With r²SCAN+rVV10, we obtain for P21/m Pt6Si5(001) on F-43m GaN(110) (remark: this method failed a lab check: work of separation) an interfacial work of separation of 2.49 J/m2.

With r²SCAN+rVV10, we obtain for Ag(111) [Fm-3m]/CuInTe₂(110) [I-42d] (remark: this method failed a lab check: work of separation) an interfacial work of separation of 1.09 J/m2.

Calculations on Pmc21 ScAlN2(100) [wurtzite (11-20)] on P63mc InN(10-10) with r²SCAN+rVV10 yield an interfacial work of separation of 2.06 J/m2, a minimum distance across the interface d_min of 1.94 Å and an interfacial dipole of 0.38 eV.

With r²SCAN+rVV10, we obtain for HfS₃(001) [P2₁/m]/Bi₂Sn₂O₇(110) [Fd-3m] an interfacial work of separation of 0.24 J/m2, a minimum distance across the interface d_min of 2.97 Å and an interfacial dipole of -0.61 eV.

With r²SCAN+rVV10, we obtain for Pm-3m TmAu(110) on Cmcm ScGe(010) an interfacial work of separation of 1.74 J/m2, a minimum distance across the interface d_min of 2.79 Å and a contact potential Vc of 0.641 eV.

With r²SCAN+rVV10, we obtain for ZrTe₂(0001) [P-3m1]/CaZn₂P₂(0001) [P-3m1] (remark: this method failed a lab check: work of separation) an interfacial work of separation of 0.594 J/m2.

Calculations on Pm-3m LaAlO3(110) on Fm-3m Cs2GeF6(110) with r²SCAN+rVV10 yield an interfacial work of separation of 0.46 J/m2, a minimum distance across the interface d_min of 1.98 Å and an interfacial dipole of 1.79 eV.

Calculations on Ti₃B₄(001) [Immm]/Ni₂B(101) [I4/mcm] with r²SCAN+rVV10 yield an interfacial work of separation of 4.75 J/m2, a minimum distance across the interface d_min of 2.20 Å and a contact potential Vc of -1.18 eV.

With r²SCAN+rVV10, we obtain for Li(100) [Im-3m]/Ti₂AlN(0001) [P6₃/mmc] an interfacial work of separation of 1.98 J/m2, a minimum distance across the interface d_min of 2.88 Å and a contact potential Vc of -1.93 eV.

With r²SCAN+rVV10, we obtain for Ti₅Te₄(110) [I4/m]/Nb₅Te₄(110) [I4/m] an interfacial work of separation of 0.773 J/m2, a minimum distance across the interface d_min of 2.74 Å and a contact potential Vc of -0.0880 eV.

With r²SCAN+rVV10, we obtain for P4/nmm Bi2OS2(001) on I4/mcm BaTe2(101) an interfacial work of separation of 0.427 J/m2, a minimum distance across the interface d_min of 3.23 Å and an interfacial dipole of 0.471 eV.

With r²SCAN+rVV10, we obtain for Ba₄As₂O(110) [I4/mmm]/Sr₃GaN₃(10-11) [P6₃/m] an interfacial work of separation of 1.28 J/m2, a minimum distance across the interface d_min of 2.58 Å and an interfacial dipole of 0.29 eV.

Calculations on I41/a SrWO4(101) on Fm-3m HfO2(110) with r²SCAN+rVV10 yield an interfacial work of separation of 1.20 J/m2, a minimum distance across the interface d_min of 2.16 Å and an interfacial dipole of -1.08 eV.

With r²SCAN+rVV10, we obtain for ScAlN₂(110) [Pmc2₁] [wurtzite (10-10)]/MgAl₂Se₄(0001) [R-3m], coincidence cell 2 an interfacial work of separation of 0.415 J/m2, a minimum distance across the interface d_min of 3.09 Å and an interfacial dipole of -0.0201 eV.

Calculations on LaN(100) [Fm-3m]/CaSb₂O₆(10-12) [P-31m] with r²SCAN+rVV10 yield an interfacial work of separation of 1.40 J/m2, a minimum distance across the interface d_min of 2.02 Å and an interfacial dipole of -1.45 eV.

With r²SCAN+rVV10, we obtain for ZrSiO₄(110) [I4₁/amd]/NaF(100) [Fm-3m] an interfacial work of separation of 0.56 J/m2, a minimum distance across the interface d_min of 2.01 Å and an interfacial dipole of 1.96 eV.

With r²SCAN+rVV10, we obtain for RuO₂(110) [P4₂/mnm]/CoSi(100) [P2₁3] an interfacial work of separation of 2.41 J/m2, a minimum distance across the interface d_min of 1.64 Å and a contact potential Vc of 0.88 eV.

Calculations on Bi₂Ru₂O₇(100) [Fd-3m]/NiSi(001) [Pnma] with r²SCAN+rVV10 yield an interfacial work of separation of 3.46 J/m2 and a minimum distance across the interface d_min of 1.61 Å.

With r²SCAN+rVV10, we obtain for ZnS(110) [F-43m]/SnO₂(110) [P4₂/mnm], coincidence cell 2 an interfacial work of separation of 0.760 J/m2, a minimum distance across the interface d_min of 1.67 Å and an interfacial dipole of -0.995 eV.

Calculations on RuP₂(010) [Pnnm]/HfZrO₄(102) [P2₁] [ferroelectric hafnia (210)] with r²SCAN+rVV10 yield an interfacial work of separation of 1.25 J/m2, a minimum distance across the interface d_min of 2.27 Å and an interfacial dipole of 0.258 eV.

With r²SCAN+rVV10, we obtain for HfSiO₄(101) [I4₁/amd]/AlP(110) [F-43m] an interfacial work of separation of 0.86 J/m2, a minimum distance across the interface d_min of 1.87 Å and an interfacial dipole of -1.01 eV.

With r²SCAN+rVV10, we obtain for BaAg₅(10-10) [P6/mmm]/IrGe(001) [Pnma] an interfacial work of separation of 2.12 J/m2, a minimum distance across the interface d_min of 2.46 Å and a contact potential Vc of -1.95 eV.